At the HSEsol level, In15SbTe8Se16 (Cm) shows a cell volume V of 2707 Å³, a number of atoms in the cell of 80 and a volume per atom of 33.84 Å³.
According to r²SCAN, TaIrCuAl (F-43m) has a cell volume V (Z = 4) of 233.0 Å³.
According to GGA-PBEsol, In<sub>4</sub>Ga<sub>2</sub>P<sub>3</sub>As<sub>3</sub> (P-4m2) has a cell volume V of 298.6 Å³, a number of atoms in the cell of 12 and a volume per atom of 24.89 Å³.
At the r²SCAN level, Nb<sub>4</sub>NiInC<sub>2</sub> (P-6m2) shows a cell volume V of 116.5 Å³ and a number of atoms in the cell of 8.